Calculations on PtTeS on MoSSe with r²SCAN+rVV10 yield an interlayer binding energy of 16.8 meV Å⁻² and an interlayer distance of 3.33 Å.
With r²SCAN+rVV10, we obtain for the 2D heterostructure GaS/PtSe2 an interlayer binding energy of 13.14 meV Å⁻², an interlayer distance of 3.499 Å and an interface dipole Δ of -0.079 eV.